First-principles data

compound; space group; case; functional; result
trigonal C3 Nb2 Ta1; P-3m1; (10-10)-oriented surface, 5.4 Å film; GGA-PBE; vacuum work function 4.1 eV
PbCl2-type SnCl2; -; -; the Bethe-Salpeter equation (on r2SCAN's bands); "total oscillator strength f_tot of the first bright exciton 1.24 per nm³; exciton singlet–triplet splitting 395.5 meV; BSE binding energy of the lowest singlet exciton 0.519 eV; E(first bright exciton) − E(S_1) 106 meV"